Calculated properties

compound  symmetry  system  method  remark  result
Ag8SF6  R-3  -  r²SCAN+SOC  The undoped crystal's own electrons and holes change the coefficient by 10 μV/K or more up to 10¹⁸ per cm³ at 300 K, up to 10²⁰ at 600 K and up to 10²⁰ at 900 K, and the second set's often at heavier doping and lower temperature too. Those values, of which some even have their sign reversed, hang on the gap, and on giving electrons and holes the same relaxation time. r2SCAN usually makes a gap too narrow. HSE06 gives these bands a gap of 1.08 eV  undoped conductivity over relaxation time (300 K) 0.0073 ×10¹⁸ per Ω m s; undoped conductivity over relaxation time (600 K) 0.40 ×10¹⁸ per Ω m s; undoped conductivity over relaxation time (900 K) 1.8 ×10¹⁸ per Ω m s
C14H12Cl3N5Os  C2/c  -  r²SCAN+rVV10  -  distance to the next valence band 0.00 eV
Ca3ZnAl3  C2/m  -  DFT-r2SCAN  -  formation energy -0.27 eV per atom
Ti3O5  C2/m  at 600 K  r²SCAN+U  -  median speed (heat carriers along the worst direction) 2.8 km/s; median lifetime (heat carriers along the worst direction) 3.7 ps
Ga2Ni4ZrY  P-6m2  -  DFT (LDA)  -  volume 14.5 Å³ per atom
P-4m2 InGaP2(112) [zincblende (110)] on Pnma CaTiO3(010), fit 3  -  -  r²SCAN+rVV10  -  work of separation 0.621 J/m²; shortest distance across 1.92 Å; interface dipole 0.914 eV
CuPt3Pd2  C2/c  -  DFT-r2SCAN  -  resistivity times mean free path along worst axis 11.8 ×10⁻¹⁶ Ω m²
BaGeO2S  Cmcm  -  r²SCAN shifted to the HSE06 gap  -  refractive index at 589 nm (along a) 1.96; refractive index at 589 nm (along b) 1.98; refractive index at 589 nm (along c) 1.95
Mo2WV  Fm-3m  (111) surface plane, half a plane of V termination above Mo  DFT-r2SCAN  -  surface energy 3.44 J/m²
Ta2CN  P-6m2  (11-20) surface plane, 5.9 Å thick  DFT-r2SCAN  -  density of states within about 0.2 eV of the Fermi level 0.545 states/eV per atom
ZnBe2Se3  Cc  at 600 K  DFT-r2SCAN  -  median free path (heat carriers) 82 nm; median speed (heat carriers) 2.7 km/s; median lifetime (heat carriers) 29 ps
Mn6O7F5  Cm  -  r²SCAN+U  -  electron effective mass 7.50 electron masses
Ba2Pt4Ge3Sb  P-4m2  -  DFT-r2SCAN  -  computed band gap 0.00 eV
C7NClF4  Pca21  -  r²SCAN+rVV10 shifted to the HSE06 gap  -  refractive index at long wavelengths 1.76; electronic permittivity 3.11; refractive index at 589 nm 1.82; birefringence at long wavelengths 0.136; birefringence at 589 nm 0.152; Abbe number 18
Ru2Sr2BP2  C2/m  -  DFT-r2SCAN  -  volume 19.6 Å³ per atom
RhRuV  P63/mmc  -  DFT-r2SCAN  -  formation energy -0.32 eV per atom